trigonal SrTiAs2O8 (P-3, No. 147) | HSE06 hybrid DFT | calculated E_g 4.31 eV